According to DFT-r2SCAN, Ni₉Cr₂W (space group P4/mmm, no. 123) has a plasma frequency of 2.75 eV, a Fermi velocity vF (rms) of 1.92 ×10⁵ m/s, a ρ0 × λ of 15.5 ×10⁻¹⁶ Ω m², a lowest Drude plasma frequency of 1.96 eV, a maximum plasma frequency of 3.07 eV and a product of resistivity and electron mean free path along the most favourable axis of 12.9 ×10⁻¹⁶ Ω m².
At the r²SCAN+rVV10 level, Cd₁₂Hg₅GeSe₆S₁₂ (space group Cm, no. 8) shows a shear modulus G of 14 GPa and an E of 40 GPa.
At the r²SCAN+rVV10 level, cubic BP(111)B with a rhombohedral PdCoO₂(011̄2) overlayer (remark: this method failed a lab check: work of separation) shows an interface separation energy of 2.56 J/m^2.
At the DFT-r2SCAN level, Ag₃TeSe (space group R32, no. 155) shows a Fermi-level density of states of 0.18 per eV per atom.
According to r²SCAN+rVV10, a film of Ag(001) on KTaO₃(110) (remark: this method failed a lab check: a work of adhesion's change between two substrates) has a work of interfacial separation per unit area of 0.630 J/m^2, a Wad (capped at 2γ_metal) of 0.628 J/m^2 and a Young contact angle θY of 121 degrees.
According to r²SCAN+rVV10 with HSE06 band edges, tetragonal AlInP₂(100) [zincblende (110)] on monoclinic Li₃TaO₄(001) has a valence band lineup (AlInP₂ measured from Li₃TaO₄) of 3.30 eV and a conduction band lineup (AlInP₂ measured from Li₃TaO₄) of -0.67 eV.
According to DFT-r2SCAN, NiZr₅Sb₃ (space group P6₃/mcm, no. 193) has a bulk modulus of 124 GPa.
At the revTPSS level, A15 GaCr₃ shows an a of 4.543 angstrom. Experimentally, it has a = 4.65 Å (A15).
At the DFT-r2SCAN level, Pd₃La₂As (space group Fmmm, no. 69) shows a per-atom electron population of the occupied As(4s) states of 1.5, a centre of gravity of the occupied As 4s states with respect to the Fermi energy of -11.24 eV, a per-atom electron population of the occupied As(4p) states of 3.7 and a centre of gravity of the occupied As 4p states with respect to the Fermi energy of -3.12 eV.
At the r²SCAN+D3(BJ)-ATM level, InSc₂Y₃N₆ (space group C2/m, no. 12) (remark: doubtful) shows a static dielectric constant ε0 of 176.
According to DFT-r2SCAN, Ca₃GeN₃ (space group R3̄, no. 148) has a bulk-to-shear modulus ratio of 1.46, a longitudinal acoustic velocity of 6.74 km/s, a sound velocity vT (shear mode) of 4.04 km/s, an average sound velocity of 4.47 km/s, a θD of 526 K and a minimal lattice thermal conductivity (k_min) of 1.3 W m-1 K-1.
At the DFT-PBEsol level, NaMgBN2 (space group I-4m2) (remark: doubtful) shows a softest optical mode frequency at q = 0 (negative if unstable) of 180.0 cm⁻¹.
At the DFT-r2SCAN level, strontium metavanadate (space group Pnma, no. 62) (T = 600 K) shows a median group velocity of heat-carrying phonons along the direction of highest thermal conductivity of 2.4 km/s and a median relaxation time τ of the heat carriers in the direction of maximum thermal conductivity of 1.0 ps.
According to DFT-PBEsol, Ga₄Ti₂Ca (space group I4/mmm, no. 139) has a density of electronic states g(E) within roughly 0.4 eV on either side of the Fermi level of 0.740 states/eV per atom.
According to DFT-r2SCAN, Pt5Cu3 (space group P1) has an unscreened Drude plasma energy of 3.52 eV, a lowest bare plasma energy over all polarisations of 2.95 eV, a localised surface plasmon Q factor (−ε1/ε2) for 633 nm light of 0.73, a solar absorptance at zero transmittance of 28 %, a VLT (10 nm film) of 19 % and a width of the hyperbolic frequency range of 0.00 eV.
According to r²SCAN+rVV10, Tl₂GeAs₂Te₆ (space group P3̄, no. 147) has an absorption cross section per particle volume (C_abs/V) for a small sphere immersed in water, 400 to 700 nm of 8.0 μm²/μm³ and an absorption cross section per particle volume (C_abs/V) for a small sphere immersed in water, 700 to 1350 nm of 3.2 μm²/μm³.